Simulation summary

formula, symmetry, theory, remark, result
SiO2, C2221, GGA-PBEsol, -, volume of the conventional unit cell (Z = 8) 369.1 Å³; volume per atom 15.38 Å³
Nb-Bi compound Nb3Bi, Pm-3n, SevenNet-0 (machine-learned potential), -, volume of the conventional unit cell (8 atoms) 157.3 Å³
NaLiPbSnBi6, R3m, r2SCAN+rVV10, -, "volume of the conventional unit cell (hexagonal axes, Z = 3) 945.0 Å³"
TiPd3In, C2/c, r²SCAN, -, volume of the conventional unit cell 318.6 Å³; number of atoms in the cell 20; volume per atom 15.93 Å³
Hg4SSe3, Cm, GGA-PBEsol, -, volume of the conventional unit cell 447.3 Å³; number of formula units Z 2
LiSr2LaTe4 (lithium strontium lanthanum telluride), P2/m, r2SCAN+rVV10, -, volume of the conventional unit cell (8 atoms) 276.3 Å³; volume per atom 34.54 Å³
C7H5ClO2, P21, rVV10, doubtful: the cell isn't fully relaxed, volume of the conventional unit cell 313.2 Å³; number of atoms in the cell 30
La5Ni3Fe3O18 (lanthanum nickel iron oxide), Cm, r2SCAN+U, -, volume of the conventional unit cell (Z = 2) 678.0 Å³; volume per atom 11.69 Å³
Cu3BO6, Pnma, r²SCAN, -, volume of the conventional unit cell 358.0 Å³; number of atoms in the cell 40
Co-Zn compound Co4Zn5, I4/mmm, r²SCAN, -, volume of the conventional unit cell 221.0 Å³; number of formula units Z 2
Y3PtTe (yttrium platinum telluride), P21/m, r2SCAN+rVV10, -, volume of the conventional unit cell 273.6 Å³; number of atoms in the cell 10; volume per atom 27.36 Å³
Cd2TeSe, P-4m2, GGA-PBEsol, -, volume of the conventional unit cell 124.6 Å³; number of formula units Z 1
In2N (indium nitride), R-3m, r2SCAN-L, -, "volume of the conventional unit cell (hexagonal axes, Z = 6) 317.5 Å³; volume per atom 17.64 Å³"
Cs5HF4, C2/m, GGA-PBEsol, -, volume of the conventional unit cell (Z = 2) 540.6 Å³
Li2TaNbO6 (lithium tantalum niobium oxide), C2, MACE-MPA-0 (machine-learned potential), -, volume of the conventional unit cell 252.9 Å³; number of formula units Z 2; volume per atom 12.64 Å³
Zr5Ti3Cd4Au4, Pm, r²SCAN, -, volume of the conventional unit cell 316.0 Å³; number of atoms in the cell 16